Simulation summary

Compound & Symmetry & System & Functional & Remark & Result & experiment \\
\hline
CBi$_{2}$ & P$\bar{3}$, No. 147 & - & r2SCAN+rVV10 & - & crystal density 8.95 g/cm^3; ΔE vs. competing phases 29 meV per atom; E$_{coh}$ 4.24 eV/atom; density of states at the Fermi level 0.14 per eV per atom & - \\
Y$_{7}$Ru$_{2}$Bi$_{2}$ & Imm2, No. 44 & - & r²SCAN & - & crystal density 6.81 g/cm^3 & - \\
WMoO6 & Amm2 & - & r²SCAN & - & crystal density 5.53 g/cm^3; ΔE vs. competing phases 7 meV per atom; E$_{coh}$ 6.01 eV/atom & - \\
W$_{4}$BC & P2/c, No. 13 & 1/1 SL & r²SCAN & - & crystal density 16.45 g/cm^3; mean distance to the closest neighbouring atom 2.123 Å; length of lattice vector a 4.723 Å; b 6.123 Å; c lattice constant 5.295 Å; angle between the a and c axes of the conventional cell 90.03 degrees & - \\
vanadia & P4$_{2}$/mbc, No. 135 & - & r2SCAN+U & - & crystal density 2.94 g/cm^3; ΔE vs. competing phases 22 meV per atom & V2O5 (rhombic, Pmmn): density = 3.357 g/cm³ (291 K) \\
ErZnAsO & R$\bar{3}$m, No. 166 & - & GGA-PBEsol & - & crystal density 7.898 g/cm^3; mean distance to the closest neighbouring atom 2.322 Å; length of lattice vector a 3.882 Å; c lattice constant 31.27 Å; mean distance d$_{avg}$ of the 4 nearest atoms from the Er site 2.273 Å & - \\
Y$_{11}$GaW$_{12}$O$_{48}$ & Cm, No. 8 & - & r2SCAN+U & - & crystal density 7.36 g/cm^3; ΔE vs. competing phases 71 meV per atom & - \\
Gd3MgO & Pm-3m & - & r²SCAN & - & crystal density 7.27 g/cm^3; ΔE vs. competing phases 36 meV per atom; E$_{coh}$ 4.57 eV/atom; density of states at the Fermi level 0.73 per eV per atom & - \\
non-crystalline ITO (Sn:In = 53:47) & - & - & r2SCAN+rVV10 & a learned potential made the glass & volumetric mass density 6.72 g/cm^3 & - \\
BaNpO$_{4}$ & Pbcm, No. 57 & - & r2SCAN+rVV10 & - & crystal density 7.73 g/cm^3; ΔE vs. competing phases -74 meV per atom; E$_{coh}$ 6.41 eV/atom & - \\
non-crystalline silicon lanthanum strontium oxide (Si$_{0.56}$La$_{0.35}$Sr$_{0.09}$O$_{1.735}$) & - & - & r2SCAN+rVV10 & a learned potential made the glass & volumetric mass density 4.27 g/cm^3 & - \\
Rh$_{4}$SbTe$_{3}$ & Cmcm, No. 63 & - & r²SCAN & - & crystal density 9.62 g/cm^3; ΔE vs. competing phases 45 meV per atom; E$_{coh}$ 4.27 eV/atom; density of states at the Fermi level 0.53 per eV per atom & - \\
Ca$_{2}$In$_{2}$S$_{5}$ & Pnma, No. 62 & - & r²SCAN & - & crystal density 3.80 g/cm^3; ΔE vs. competing phases 58 meV per atom; E$_{coh}$ 4.10 eV/atom & - \\
perovskite-type ScRh$_{3}$B & - & - & r2SCAN+rVV10 & - & crystal density 8.91 g/cm^3; ΔE vs. competing phases -22 meV per atom; E$_{coh}$ 6.39 eV/atom; density of states at the Fermi level 0.66 per eV per atom & - \\
non-crystalline Se-Ga-Ge-Te (30 at.% Ga, 25 at.% Ge and 12 at.% Te, balance Se) & - & - & r2SCAN+rVV10 & a learned potential made the glass & volumetric mass density 5.07 g/cm^3 & - \\
Ti$_{2}$Nb$_{2}$C$_{3}$ & C2/m, No. 12 & - & r²SCAN & - & crystal density 6.25 g/cm^3; ΔE vs. competing phases 11 meV per atom; E$_{coh}$ 7.25 eV/atom; density of states at the Fermi level 0.32 per eV per atom & - \\
BeCd$_{3}$SeTe$_{3}$ & Amm2, No. 38 & - & r²SCAN & - & crystal density 5.548 g/cm^3; mean distance to the closest neighbouring atom 2.565 Å; length of lattice vector a 4.377 Å; b 8.808 Å; c lattice constant 12.54 Å; mean interatomic distance between cadmium and its 4 nearest neighbouring atoms 2.763 Å & - \\
non-crystalline Se-Ge (11 at.% Ge, balance Se) & - & - & r2SCAN+rVV10 & a learned potential made the glass & mass per unit volume 4.193 g/cm^3; Young modulus 11.057 GPa; average CN 2.220; bond length averaged over all bonds 2.368 Å; formation energy per atom -0.010 eV/atom & - \\
Cs$_{2}$CaCdSb$_{2}$ & P$\bar{4}$m2, No. 115 & - & r²SCAN & - & crystal density 4.607 g/cm^3; mean distance to the closest neighbouring atom 3.369 Å; length of lattice vector a 5.137 Å; c lattice constant 9.039 Å; mean distance d$_{avg}$ of the 4 nearest atoms from the Sb site 3.086 Å & - \\
a-Fe-Co-B (27 at.% Co and 13 at.% B, balance Fe) & - & - & r²SCAN & a learned potential made the glass & mass per unit volume 7.770 g/cm^3; average CN 12.415; bond length averaged over all bonds 2.495 Å; formation energy per atom 0.041 eV/atom & - \\
Nb$_{7}$Ge & P4/nmm, No. 129 & - & r²SCAN & - & crystal density 8.50 g/cm^3; ΔE vs. competing phases 66 meV per atom; E$_{coh}$ 6.24 eV/atom; density of states at the Fermi level 1.03 per eV per atom & - \\
Ag$_{2}$Hg$_{2}$AsI$_{3}$ & P$\bar{4}$m2, No. 115 & - & r²SCAN & - & crystal density 6.36 g/cm^3; ΔE vs. competing phases 42 meV per atom; E$_{coh}$ 1.87 eV/atom & - \\
Re$_{2}$N & P6$_{3}$/mmc, No. 194 & - & r²SCAN & - & crystal density 18.74 g/cm^3; E$_{coh}$ 6.68 eV/atom; density of states at the Fermi level 0.333 per eV per atom & - \\
non-crystalline Se-Si-As (25 at.% Si and 5 at.% As, balance Se) & - & - & r2SCAN+rVV10 & a learned potential made the glass & volumetric mass density 3.48 g/cm^3 & - \\